First-principles data

Compound	Symmetry	Case	Theory	Remark	Result
Al2Ge2O7	P2/m	-	r2SCAN	-	ρ_calc 4.88 g/cm^3; energy above the lowest-energy combination of other phases 20 meV/atom; cohesive energy 5.65 eV/atom
Li3VSe2S2	#35	-	r2SCAN+rVV10	-	energy above the convex hull 75 meV/atom; cohesive energy 3.82 eV/atom; ρ_calc 2.29 g/cm^3
Sr2Sb2O5	#62	at 600 kelvin	r2SCAN	-	κ_L 1.6 W/m·K; phonon thermal conductivity of the isotopically pure crystal 1.6 W/m·K; lattice thermal conductivity at a crystallite size of 100 nm 1.3 W/m·K; thermal diffusivity α (lattice only) 0.76 mm²/s; ρc_v 2.14 MJ/(m³ K); heat-capacity-weighted phonon–phonon linewidth in per cent of frequency 5.9
CaCu4In2Sn	#166	-	HSEsol+SOC	-	computed E_gap 0.00 eV
YIrSn3	#107	-	r2SCAN	-	ρλ product along the least favorable axis 34.0 ×10⁻¹⁶ Ω m²
ScCrRu4Ga2	#123	-	r2SCAN	-	G 93.0 GPa; Young's modulus (Y) 245 GPa; Poisson's ratio 0.32; ρ_calc 9.55 g/cm^3; bulk modulus 221 GPa; A^U 0.05
Ag3NbS2Te2	C2	-	PBEsol	-	minimum optical phonon frequency ω_min at the Γ point (imaginary modes negative) 28.61 cm⁻¹
h-BN	P63/mmc	Be on B's site next to a vacancy of B	r2SCAN	Be_B–v_B(-3) may not be converged; Be_B–v_B can rearrange into a lower defect	E(2−/3−) - E_VBM 3.84 eV